Calculated properties

1. LaMoN2 (#123): r2SCAN ΔH_f -1.17 eV atom⁻¹
2. In2SnSbTe4 (#10): r2SCAN+rVV10 elastic shear modulus 21.8 GPa, Young's modulus (Y) 56.5 GPa, Poisson's ratio ν 0.29, crystal density 6.61 g/cm³, B 45.3 GPa, universal anisotropy index A^U 2.7